Simulation summary

Task: estimate the DFT (r2SCAN) result for TlRh2Sc (space group Fm-3m).
Answer: magnetization M 0.00 μB/atom

Task: estimate the MS2 result for VTa3C2 (space group P3m1).
Answer: electronic density of states near the Fermi level (within about 0.2 eV) 0.303 states/eV per atom

Q: What does hybrid DFT (HSE06) give for Cd3AgSeI5 (space group Cm)?
A: The atomic volume is 39.2 Å^3/atom.

Task: estimate the DFT (PBEsol) result for Co2RhTa (space group P4/mmm).
Answer: ρ 13.33 g/cm3, ⟨d_NN⟩ 2.599 Å, lattice constant a 3.704 Å, unit-cell parameter c 3.648 Å and average nearest-neighbor distance at the 12-coordinate Rh site 2.606 Å

Task: estimate the r2SCAN+rVV10 result for HgLuTlSe3 (space group Cmcm).
Answer: calculated energy band gap 1.66 eV

Q: What does PET-MAD-S 1.6 (machine-learned potential) give for Ta3HfC4 (space group P4/mmm)?
A: The softest optical mode frequency at q = 0 (negative if unstable) is 71.89 cm-1.

Task: estimate the DFT (r2SCAN) result for MgLi2Ge (space group Pmmn).
Answer: ρ 2.69 g/cm3, decomposition energy ΔE_d (compound minus competing phases) 32 meV/atom, cohesive energy (E_coh) 2.54 eV/atom and DOS at the Fermi level 0.15 per eV per atom

Q: What does rev-vdW-DF2 give for YSbSe (space group P4/nmm)?
A: The atomic volume is 25.2 Å^3/atom.

Task: estimate the DFT (PBE) result for CdIBr (space group R-3).
Answer: ρ 3.45 g/cm3, decomposition energy ΔE_d (compound minus competing phases) 7 meV/atom and cohesive energy (E_coh) 1.89 eV/atom

Task: estimate the DFT (r2SCAN) result for Sc2TiO5 (space group Cmcm).
Answer: ρ 3.62 g/cm3 and cohesive energy (E_coh) 7.02 eV/atom

Q: What does r2SCAN+rVV10 give for Nd4O9 (space group C2/m)?
A: The compression modulus is 79 GPa.

Task: estimate the DFT-LDA result for BaLiCl3 (space group Pm-3m).
Answer: inverse absorption coefficient α⁻¹ at 30.4 nm from time-dependent density functional theory 92.8 nm, inverse absorption coefficient α⁻¹ at 58.4 nm from time-dependent density functional theory 6.8 nm, TDDFT reflectance at 30.4 nm 0.57 %, TDDFT reflectance at 58.4 nm 18.7 % and ratio of the absorption depth at 30.4 nm to that at 58.4 nm 13.6